First-principles data

Task: estimate the HSE06 hybrid DFT result for a neutral missing silicon atom (site 3 of 11) in Ge₄Si₁₁C (Cm, monoclinic) (cell size N_atoms = 32).
Answer: average DOS within approximately ±0.4 eV of the Fermi level 0.103 states/eV per atom

Task: estimate the DFT (PBEsol) result for Y₂Au₂Si₃ (P2₁/m, monoclinic).
Answer: average DOS within approximately ±0.4 eV of the Fermi level 0.287 states/eV per atom